AuTaO4 [P42/mcm] by r²SCAN => magnetic moment 0.00 μB/formula unit
Fe5Pd6Ge [Immm] by LDA (VWN) (remark: another spin order may be lower) => magnetic moment 16.16 μB/formula unit